Compound & Space group & Case & Method & Remark & Result \\
\hline
Pb$_{12}$S$_{10}$TeSe & #12 & - & DFT-r2SCAN & doubtful & orientationally averaged effective hole mass (harmonic average) 0.150 m₀ \\
CdI2-type NiO$_{2}$ & - & uniaxial [1-100] strain of +1.6%, laterally clamped & r2SCAN+rVV10 & doubtful & orientationally averaged effective hole mass (harmonic average) 3.194 m₀ \\
Al$_{15}$La$_{3}$Ge$_{5}$O$_{37}$ & #9 & - & DFT-r2SCAN & doubtful: the cell isn't fully relaxed & orientationally averaged effective hole mass (harmonic average) 3.625 m₀ \\
Zn$_{2}$Be$_{3}$O$_{5}$ & #160 & - & r2SCAN+rVV10 & - & orientationally averaged effective hole mass (harmonic average) 1.450 m₀ \\
Zn$_{2}$In$_{2}$O$_{5}$ & #164 & - & r2SCAN+rVV10 & - & orientationally averaged effective hole mass (harmonic average) 1.679 m₀ \\
CsB$_{3}$S$_{5}$ & #1 & uniaxial [100] strain of -3% & DFT-PBEsol & doubtful & orientationally averaged effective hole mass (harmonic average) 1.852 m₀ \\
ordered GeS$_{0.2}$Se$_{0.6}$Te$_{0.2}$ & #160 & - & DFT-PBEsol & - & orientationally averaged effective hole mass (harmonic average) 0.204 m₀; Hill shear modulus 32.47 GPa; VRH-averaged elastic modulus E 79.67 GPa; elastic constant C$_{11}$ 116.5 GPa; elastic constant C$_{12}$ 26.14 GPa \\
Al$_{6}$InBN$_{8}$ & #156 & - & DFT-r2SCAN & - & orientationally averaged effective hole mass (harmonic average) 0.798 m₀ \\